Simulation summary

Ge$_2$TeSe (space group R3m, No. 160) (temperature: 600, bands: hse06, carriers: holes, doping: 19) was studied in AMSET without the carriers' screening of phonons (r2SCAN's bands fitted to HSE06's, with spin-orbit coupling), where its intrinsic hole–polar-phonon scattering rate at 600 K equals 48.5 per ps and its Seebeck coefficient calculated with AMSET at 600 K and a hole concentration of 10¹⁹ cm⁻³ equals 360 uV/K.